Calculated properties

Q: What does r²SCAN shifted to the HSE06 gap give for Ba$_2$Bi$_2$CaCuF$_{14}$ [C2/c]?
A: The refractive index at long wavelengths is 1.56, the electronic permittivity is 2.43, the refractive index at 589 nm is 1.57, the birefringence at long wavelengths is 0.010, the birefringence at 589 nm is 0.011 and the Abbe number is 75.

Q: What does DFT-r2SCAN give for Al$_4$Au$_3$SnSr$_2$ [P$\bar{4}$m2]?
A: The mean Bader charge (Sr) is 1.39 e, the mean Bader charge (Au) is -2.46 e, the mean Bader charge (Al) is 1.39 e and the mean Bader charge (Sn) is -0.98 e.

Task: estimate the DFT-r2SCAN result for Ag$_2$LaSn$_2$ [P2$_1$/m].
Answer: electrons per atom (filled shells, La 5d) 2.1, band centre from the Fermi level (filled shells, La 5d) -2.04 eV, electrons per atom (filled shells, La 4f) 0.2, band centre from the Fermi level (filled shells, La 4f) -1.32 eV, electrons per atom (filled shells, Ag 4d) 9.8 and band centre from the Fermi level (filled shells, Ag 4d) -5.26 eV

Q: What does r²SCAN+rVV10 give for Fm-3m Au(100) on I4/mcm KN3(001) (remark: this method failed a lab check: work of separation)?
A: The work of separation is 0.371 J/m².

Q: What does DFT-HSE06 give for CoF$_6$Re [R$\bar{3}$]?
A: The calculated least direct gap is 4.46 eV.

Task: estimate the DFT-r2SCAN result for B$_2$CoNb [Pnma] (remark: metallic, and in good metals electrons carry most of the heat).
Answer: bulk over shear modulus 1.50, longitudinal sound speed 8.34 km/s, transverse sound speed 4.95 km/s, mean sound speed 5.49 km/s, Debye temperature 769 K and minimum lattice thermal conductivity 2.2 W/(m K)

Task: estimate the DFT-r2SCAN result for In2P2O7 [P21/c].
Answer: electrons per atom (filled shells, O 2p) 5.0 and band centre from the valence band top (filled shells, O 2p) -3.68 eV

Q: What does DFT-r2SCAN give for Mn$_7$Pd$_9$ [I4/mmm] (at 600 kelvin)?
A: The median free path (heat carriers) is 8.9 nm, the median speed (heat carriers) is 2.6 km/s and the median lifetime (heat carriers) is 2.9 ps.

Task: estimate the DFT-HSE06 result for the $\mathrm{Si_{C}}$–$\mathrm{Mg_{Si}}$ pair in 4H-CSi (remark: Mg_Si–Si_C(+4) may not be converged; shallow levels aren't counted).
Answer: highest stable charge 4 e

Q: What does r²SCAN+rVV10 give for Fm-3m KF(100) on I-42d ZnCN2(110)?
A: The work of separation is 0.33 J/m², the shortest distance across is 1.97 Å and the interface dipole is -0.89 eV.

Task: estimate the DFT-r2SCAN result for CaRhPdGe2 [I-4m2].
Answer: width of hyperbolic range 0.00 eV and mean interband ε2 from 800 to 2500 nm 32

Q: What does DFT-r2SCAN give for CoFe$_6$Si [R$\bar{3}$m]?
A: The largest atomic moment is 2.88 μB, the magnetisation is 2.19 T, the size of the spin polarisation at Fermi level is 40 % and the lead of parallel spins over the best other order is 44 meV per magnetic atom.

Q: What does r²SCAN+U give for beta-As$_2$Ni$_2$O$_7$?
A: The mean Bader charge (Ni) is 1.42 e, the mean Bader charge (As) is 2.90 e and the mean Bader charge (O) is -1.24 e.

Q: What does r²SCAN with HSE06 band edges give for the $\mathrm{H_{i}}$ defect in GaInO$_4$Zn [Cmcm] (in the growth limit that most favours this defect)?
A: The formation energy with Fermi level at valence band top (charge +1) is -2.10 eV and the formation energy with Fermi level at valence band top (charge 0) is 0.62 eV.

Task: estimate the Boltzmann equation in r²SCAN result for BaO$_6$Sb$_2$ [P$\bar{3}$1m].
Answer: share of the lattice thermal conductivity that is tunnelling between modes at 300 K by the Boltzmann equation in r2SCAN 2.27 %, ratio of the best direction's lattice thermal conductivity to the worst's at 300 K by the Boltzmann equation in r2SCAN 2.70, lattice thermal conductivity in its worst direction at 300 K by the Boltzmann equation in r2SCAN 3.94 W/(m K), mean width of the phonons, as a share of their frequency, at 300 K by the Boltzmann equation in r2SCAN 0.92 % and mean lattice thermal conductivity in r2SCAN at 300 K 8.41 W/(m K)

Q: What does r²SCAN+rVV10 give for CaPa2Se6 [C2/m]?
A: The mean Bader charge (Ca) is 1.51 e, the mean Bader charge (Pa) is 2.18 e and the mean Bader charge (Se) is -0.98 e.

Q: What does DFT-r2SCAN give for PdY$_3$Zn$_8$ [R3m]?
A: The electrons per atom (filled shells, Y 4d) is 2.7, the band centre from the Fermi level (filled shells, Y 4d) is -2.08 eV, the electrons per atom (filled shells, Pd 4d) is 9.4, the band centre from the Fermi level (filled shells, Pd 4d) is -2.99 eV, the electrons per atom (filled shells, Zn 3d) is 10 and the band centre from the Fermi level (filled shells, Zn 3d) is -7.53 eV.

Task: estimate the DFT-r2SCAN result for Pt$_7$Sb$_2$Sn [I4/mmm].
Answer: colour CIELAB (L*) 81, colour CIELAB (a*) 1, colour CIELAB (b*) 4 and colour CIELAB (C*) 4

Task: estimate the DFT-r2SCAN result for a disordered solid solution of LaCu$_{0.5}$Ga$_{0.5}$O$_3$ [R$\bar{3}$c] (remark: The cell didn't keep the structure that is given, since the atoms of one kind of site moved 0.19 Å together, so its values are those of a distorted form).
Answer: mean sizes of spin moments in atomic spheres (Cu) 0.85 μB and mean sizes of spin moments in atomic spheres (O) 0.06 μB

Task: estimate the DFT-HSE06 result for wurtsalt ZnZrN2 [P3m1].
Answer: calculated band gap 3.22 eV

Q: What does DFT-r2SCAN give for Al$_2$In$_3$N$_2$P$_3$ [R3m] (+1.2% strain applied along the [1$\bar{1}$00] axis) (remark: without LO-TO splitting)?
A: The highest zone-center phonon frequency is 705 cm-1.

Q: What does SevenNet-l3i5 (machine-learned potential) give for CaO$_6$PbSe [P312]?
A: The lowest optical phonon at the zone centre (negative if imaginary) is 74.54 cm⁻¹.

Task: estimate the r²SCAN+rVV10 result for BaSe$_4$Tm$_2$ [Pnma] (at 300 kelvin).
Answer: lattice thermal conductivity (a) 1.9 W/(m K), lattice thermal conductivity (b) 4.0 W/(m K) and lattice thermal conductivity (c) 2.0 W/(m K)

Q: What does DFT-r2SCAN give for a (010) slab of Mo$_3$Nb$_4$Ru [Pmmm] (Nb$_2$Mo$_2$ termination above Nb$_2$MoRu)?
A: The work function is 4.52 eV.

Task: estimate the r²SCAN+rVV10 result for AuBaScSeTe$_2$ [Cmcm].
Answer: hole mass (along a) 0.19 m_e, hole mass (along b) 0.71 m_e and hole mass (along c) 0.88 m_e

Task: estimate the DFT-r2SCAN result for AgMg$_8$Zn$_2$ [C2/m].
Answer: elastic constant (C11) 76.0 GPa, elastic constant (C12) 20.4 GPa, elastic constant (C13) 31.5 GPa, elastic constant (C22) 94.5 GPa, elastic constant (C23) 35.0 GPa and elastic constant (C33) 89.6 GPa

Task: estimate the DFT-r2SCAN result for AuLi$_2$O$_4$Si [C2/c].
Answer: bulk modulus 92 GPa

Task: estimate the DFT-HSE06 result for the $\mathrm{In_{Si}}$–$\mathrm{Au_{Si}}$ pair in Si (remark: at or just beyond a band edge in HSE06).
Answer: transition level above valence band (+2/+1) -0.09 eV and transition level below conduction band (+2/+1) 1.23 eV

Task: estimate the DFT-r2SCAN result for B$_2$GaNi$_5$Zn$_2$ [P4/mbm].
Answer: calculated band gap 0.00 eV

Q: What does DFT-r2SCAN give for Ca$_4$InSi [C2/c]?
A: The unscreened plasma energy of free electrons is 2.29 eV, the least unscreened plasma energy over polarisations is 0.52 eV, the lowest plasmon is 10.93 eV, the plasmonic quality −ε1/ε2 at 633 nm is 0.52, the sunlight absorbed by an opaque piece is 44 % and the daylight through a 10 nm film is 41 %.

Q: What does DFT-r2SCAN give for BaInO$_4$Y [P2$_1$/c]?
A: The vibrational free energy (50 K) is 51 meV/atom, the vibrational free energy (100 K) is 48 meV/atom, the vibrational free energy (200 K) is 36 meV/atom, the vibrational free energy (298 K) is 14 meV/atom, the vibrational free energy (600 K) is -91 meV/atom and the vibrational free energy (1000 K) is -288 meV/atom.

Task: estimate the r²SCAN+rVV10 result for Pb2F3 [Pmmn].
Answer: net magnetic moment 0.00 μB/atom